[HSE06+SOC] monoclinic RbTaO3, hole carriers (remark: The holes are so heavy that they may hop rather than move in bands, which the calculation assumes): Seebeck coefficient at 900 K and a carrier concentration of 1e+18 cm⁻³ = 826 μV/K, Seebeck coefficient at 900 K and a carrier concentration of 1e+19 cm⁻³ = 628 μV/K, Seebeck coefficient at 900 K and a carrier concentration of 1e+20 cm⁻³ = 430 μV/K, Seebeck coefficient at 900 K and a carrier concentration of 1e+21 cm⁻³ = 233 μV/K
[r2SCAN+SOC] monoclinic NaBaSbS3 (P21/c), hole carriers: Seebeck coefficient at 900 K and a carrier concentration of 1e+18 cm⁻³ = 692 μV/K, Seebeck coefficient at 900 K and a carrier concentration of 1e+19 cm⁻³ = 494 μV/K, Seebeck coefficient at 900 K and a carrier concentration of 1e+20 cm⁻³ = 298 μV/K, Seebeck coefficient at 900 K and a carrier concentration of 1e+21 cm⁻³ = 116 μV/K
[HSE06+SOC] HgCd3Te4 (I-42m), holes: Seebeck coefficient at 900 K and a carrier concentration of 1e+18 cm⁻³ = 576 μV/K, Seebeck coefficient at 900 K and a carrier concentration of 1e+19 cm⁻³ = 408 μV/K, Seebeck coefficient at 900 K and a carrier concentration of 1e+20 cm⁻³ = 220 μV/K, Seebeck coefficient at 900 K and a carrier concentration of 1e+21 cm⁻³ = 84 μV/K
[r2SCAN+SOC] tetragonal K2SnCl6, conduction electrons: Seebeck coefficient at 900 K and a carrier concentration of 1e+18 cm⁻³ = -577 μV/K, Seebeck coefficient at 900 K and a carrier concentration of 1e+19 cm⁻³ = -380 μV/K, Seebeck coefficient at 900 K and a carrier concentration of 1e+20 cm⁻³ = -193 μV/K